Simulation summary

Task: estimate the r2SCAN+rVV10 result for Na3AuS2 (R-3c).
Answer: lowest Γ-point optical vibrational wavenumber 58 cm-1 and highest phonon frequency at Γ with the non-analytical term correction 384 cm-1

Task: estimate the r2SCAN+rVV10 result for orthorhombic BF₅Mg (Cmc2₁, #36).
Answer: lowest Γ-point optical vibrational wavenumber 40 cm-1 and highest phonon frequency at Γ with the non-analytical term correction 1177 cm-1

Q: What does r2SCAN+rVV10 give for trigonal AlAs₂Ga (P3m1, #156)?
A: The lowest Γ-point optical vibrational wavenumber is 44 cm-1 and the highest phonon frequency at Γ with the non-analytical term correction is 397 cm-1.

Task: estimate the r2SCAN+rVV10 result for Te3O5F2 (P21).
Answer: lowest Γ-point optical vibrational wavenumber 23 cm-1, highest phonon frequency at Γ with the non-analytical term correction 821 cm-1 and lowest principal value of static ε_r 15.15

Q: What does r2SCAN+rVV10 give for orthorhombic As₂GeSe₂Si (Pnna, #52)?
A: The lowest Γ-point optical vibrational wavenumber is 25 cm-1 and the highest phonon frequency at Γ with the non-analytical term correction is 458 cm-1.

Task: estimate the r2SCAN+rVV10 result for tetragonal GeTe₄Tl₂Zn (I4̄2m, #121).
Answer: lowest Γ-point optical vibrational wavenumber 25 cm-1 and highest phonon frequency 233 cm-1

Task: estimate the r2SCAN+rVV10 result for tetragonal AgCu₂Te₄V (P4̄2m, #111).
Answer: lowest Γ-point optical vibrational wavenumber 49 cm-1 and highest phonon frequency at Γ with the non-analytical term correction 286 cm-1

Task: estimate the r2SCAN+rVV10 result for Cu3NbSe4 (I-42m).
Answer: lowest Γ-point optical vibrational wavenumber 48 cm-1 and highest phonon frequency at Γ with the non-analytical term correction 308 cm-1